{"formula": "In6P3Sb2As", "sg": "C2/m", "xc": "PBEsol", "volume [Å3/atom]": 23.0}
{"formula": "InPbTe", "sg": "R-3m", "xc": "vdW-DF2", "volume [Å3/atom]": 44.1}